Calculated properties

With r²SCAN, we obtain for orthorhombic Pt₂Ca₃Sb₃ (Cmcm, #63) a unit cell volume (32 atoms) of 777.6 Å³.